Crystal & Space group & System & Theory & Remark & Result \\
\hline
Li4MnFeO6 & C2, #5 & - & r2SCAN+U & - & formation energy relative to the convex hull 10 meV atom⁻¹; ρ_calc 3.87 g/cm3 \\
Na5P3O10 & C2/c & holes & r2SCAN + spin-orbit coupling & The holes are so heavy that they may hop rather than move in bands, which the calculation assumes & Seebeck coefficient (1e+18 cm⁻³ doping, 300 K) 812 uV/K; Seebeck coefficient (1e+19 cm⁻³ doping, 300 K) 613 uV/K; Seebeck coefficient (1e+20 cm⁻³ doping, 300 K) 415 uV/K; Seebeck coefficient (1e+21 cm⁻³ doping, 300 K) 216 uV/K \\